{"compound": "Sr2Fe2OSe2F2", "space_group": "I4/mmm, no. 139", "system": "for T = 300 K", "method": "r2SCAN", "median phonon group velocity (heat-carrying modes, κ_max direction) [km/s]": 1.8, "median τ_ph (heat carriers, highest-κ direction) [ps]": 4.6}
{"compound": "Al0.5La0.5O0.91N0.39/GaN insulator-semiconductor interface", "method": "r²SCAN with hybrid band edges", "remark": "a learned potential made the glass", "ΔE_v (GaN relative to Al0.5La0.5O0.91N0.39) [eV]": -0.426}
{"compound": "ScAg3GaBi3", "space_group": "Cm", "method": "r²SCAN+rVV10", "volume [Å³ per atom]": 24}
{"compound": "LuAl2N3", "space_group": "Imm2, no. 44", "method": "PBEsol", "lowest optical phonon frequency at Γ (imaginary shown as negative) [cm-1]": 157.3}
{"compound": "In0.875Al0.125As0.25Sb0.75/InSb heterostructure, strained to InSb (001)", "method": "HSE06 + SOC", "remark": "a layer has next to no gap", "ΔE_c (InSb relative to In0.875Al0.125As0.25Sb0.75) [eV]": 0.149, "ΔE_v (In0.875Al0.125As0.25Sb0.75 relative to InSb) [eV]": -0.035, "calculated E_g(In0.875Al0.125As0.25Sb0.75) [eV]": -0.038, "calculated E_g(InSb) [eV]": 0.077}
{"compound": "Zr3Cu2Zn", "space_group": "Fd-3m, no. 227", "method": "r2SCAN", "reflectance trough wavelength [nm]": 400, "reflectivity at the dip wavelength [%]": 47}
{"compound": "Cs6RaBr8", "space_group": "R-3, no. 148", "method": "r²SCAN + SOC", "valence-band spin-splitting energy [meV]": 0.00, "linear spin-splitting coefficient for holes [eV Å]": 0.00, "conduction band spin-splitting energy [meV]": 0.00, "coefficient α of the linear-in-k spin splitting in the conduction band [eV Å]": 0.00}
{"compound": "SrLaPdAg", "space_group": "Amm2, no. 38", "method": "r2SCAN", "Ag-site V_zz [×10²¹ V/m²]": 6.08, "η_Q(Ag)": 0.25}
{"compound": "MnVF4", "space_group": "Cmmm, no. 65", "method": "r²SCAN+U", "Mn phonon band center [cm-1]": 202, "V phonon band center [cm-1]": 258, "F phonon band center [cm-1]": 281}
{"compound": "SrCaMg2Sn2", "space_group": "P3m1, no. 156", "system": "holes", "method": "HSE06 + SOC", "peak τ-scaled power factor σS²/τ at 300 K [×10¹⁰ W/(m K² s)]": 1.9, "peak τ-scaled power factor σS²/τ at 600 K [×10¹⁰ W/(m K² s)]": 7.2, "peak τ-scaled power factor σS²/τ at 900 K [×10¹⁰ W/(m K² s)]": 14}
{"compound": "Sr3Ag2Sc2O5S2", "space_group": "I4/mmm, no. 139", "method": "r2SCAN", "second-order elastic constant C11 [GPa]": 177, "second-order elastic constant C12 [GPa]": 90.6, "second-order elastic constant C13 [GPa]": 57.4, "second-order elastic constant C33 [GPa]": 112, "second-order elastic constant C44 [GPa]": 45.3, "second-order elastic constant C66 [GPa]": 71.8}
{"compound": "Ba2AgWO6", "space_group": "C2/m, no. 12", "method": "r2SCAN", "remark": "has imaginary modes", "minimum phonon frequency (negative if imaginary) [cm-1]": -22, "highest lattice vibrational frequency [cm-1]": 815}